formula, space group, functional, cell volume per atom [Å^3/atom]
Cu3LiGe2O6, C2/m, r2SCAN, 10.4